compound	symmetry	functional	magnetic moment [μB per formula unit]
cubic Pb<sub>2</sub>Ni<sub>3</sub>S<sub>2</sub>	I2<sub>1</sub>3, cubic	GGA-PBE	0.00